{"formula": "CoSiTe4", "sg": "C2/m", "xc": "r2SCAN+rVV10", "theoretical smallest valence-to-conduction band separation at the same k-point [eV]": 0.69}
{"formula": "orthorhombic YWN3", "sg": "Ama2, #40", "case": "conduction electrons", "xc": "HSE06 + spin-orbit coupling", "peak relaxation-time-normalized power factor at 300 K [×10¹⁰ W/(m K² s)]": 7.5, "peak relaxation-time-normalized power factor at 600 K [×10¹⁰ W/(m K² s)]": 14, "peak relaxation-time-normalized power factor at 900 K [×10¹⁰ W/(m K² s)]": 20}